| Formula | Space group | Method | Energy relative to the R-3m ordering [meV/atom] |
|---|---|---|---|
| orthorhombic La2PAs | Imma, orthorhombic | PBEsol | 2.794 |